DFT results

- NbNi6Si [Pm-3m, No. 221]: PBEsol unit cell volume 357.4 Å³, number of formula units Z 4
- Tl2Ag2SeS [Ima2]: MACE-MPA-0 (machine-learned potential) unit-cell volume (48 atoms) 1226 Å³, volume per atom 25.53 Å³
- WCuSi2 [C2/m]: r2SCAN cell volume (Z = 24) 1242 Å³
- Cs4Li2In2Pb7 [C2, No. 5]: r2SCAN unit cell volume 1294 Å³, number of formula units Z 2